NbCuO3 [#148] by PBEsol → volume of the conventional unit cell (hexagonal axes) 333.7 Å³, number of formula units Z 6
Al4AsP3 [P-43m] by PBE → unit cell volume 171.9 Å³, number of atoms in the cell 8
Zn3HgS2Se2 [#6] by HSE06 → unit cell volume 183.7 Å³, number of formula units Z 1, volume per atom 22.96 Å³
GdCuO3 [Pnma] by PBEsol → unit cell volume (20 atoms) 228.0 Å³